crystal	symmetry	case	theory	result
Au3Sr	R-3m, #166	(11-20) slab, 7.0-Å-thick slab	AM05	density of states within about 0.2 eV of the Fermi level 0.288 states/eV per atom
Mg2SrSb2	P-3m1, #164	Mg-site vacancy, in the growth limit that most favours this defect	r²SCAN+rVV10 with HSE06 band edges	formation energy with Fermi level at valence band top (charge 0) 2.43 eV; formation energy with Fermi level at valence band top (charge -1) 2.46 eV; formation energy with Fermi level at valence band top (charge -2) 2.60 eV
CsAg3Cd4F12	Im-3	-	r²SCAN	energy above hull 39 meV/atom; cohesive energy 3.32 eV/atom; density 6.02 g/cm³
CsRbCo2Cl6	C2/c	-	r²SCAN+U+rVV10	Curie Weiss temperature -37 K